First-principles data

According to DFT-r2SCAN, an InSeO₄H(010) slab (space group P1̄, No. 2) has a VBM depth below vacuum of 7.11 eV.